Simulation summary

r2SCAN+rVV10 run on C3H6O [P2_1/c, #14], at 6 GPa (remark: doubtful) finished: electron effective mass = 2.45 m_e
r2SCAN run on Ca2Pt3O8(20-25) surface [R-3m, #166], Ca termination above O finished: outward relaxation of surface Ca atoms relative to the slab center = -0.33 Å
r2SCAN+DMFT at 600 K with a fixed double counting run on thiospinel CuV2S4, double counting: fixed, kelvin: 600 finished: share of the density of states projected onto magnetic ions at the poorer gap edge in dynamical mean-field theory (0 if there is no gap or a wide band sets it) = 0.00 %
r2SCAN run on Y5Hf [Cmmm] finished: plasma energy ħω_p = 2.78 eV, rms electron group velocity at E_F = 2.82 ×10⁵ m/s, electrical resistivity times electron MFP = 19.2 ×10⁻¹⁶ Ω m², minimum unscreened plasma frequency = 2.56 eV, largest intraband plasma frequency = 2.88 eV, ρ × λ (best axis) = 17.7 ×10⁻¹⁶ Ω m²